DFT results

BiScO₂S (I4mm) by MACE-MPA-0 (machine-learned potential) -> unit cell volume 159.0 Å³, number of formula units Z 2